Simulation summary

1. ScHf₃AuZn in No. 99: r²SCAN volume of the unit cell 119.9 Å³, number of atoms in the cell 6, volume per atom 19.99 Å³
2. NaTl₂ScF₆ in No. 225: r²SCAN unit cell volume 630.4 Å³, number of formula units Z 4
3. B1-MoN in Fm-3m: optB86b-vdW cell volume V (8 atoms) 80.76 Å³
4. CdZnTe₂ in No. 156: PBE+D3(BJ) volume of the unit cell 127.5 Å³, number of formula units Z 1
5. Cs₂UO₄ in No. 139: HSE06 cell volume 293.3 Å³, number of formula units Z 2, volume per atom 20.95 Å³
6. HfCuGe in No. 194: mBEEF unit cell volume 92.57 Å³, number of atoms in the cell 6, volume per atom 15.43 Å³
7. 2H-SiC in P63mc: PET-MAD-S 1.6 (machine-learned potential) conventional cell volume (Z = 2) 41.49 Å³
8. Ge₃Sn₈C in No. 156: GFN1-xTB (tight binding) (remark: doubtful: it relaxed to a cell whose proportions differ from the given one's by over 8%) conventional cell volume 325.9 Å³, number of atoms in the cell 12
9. K₂NbO₃(OH) in No. 4: r²SCAN cell volume 212.5 Å³, number of atoms in the cell 16
10. α-Sr: PBE unit-cell volume 219.0 Å³, number of atoms in the cell 4
11. InTe in Fm-3m: N12 cell volume (8 atoms) 237.0 Å³
12. TiPt in No. 11: MACE-MPA-0 (machine-learned potential) (remark: doubtful) unit cell volume 62.54 Å³, number of formula units Z 2
13. B2 CsCl: r2SCANh conventional cell volume (Z = 1) 70.74 Å³, volume per atom 35.37 Å³
14. Ag2Nb7O19 in C2: r²SCAN unit cell volume (Z = 4) 1365 Å³, volume per atom 12.19 Å³
15. Ag2Zn2InGa in Pm: PBEsol unit cell volume 103.3 Å³, number of atoms in the cell 6
16. BaLa5AlO2Te in P4/mmm: r2SCAN+rVV10 unit cell volume 261.0 Å³, number of formula units Z 1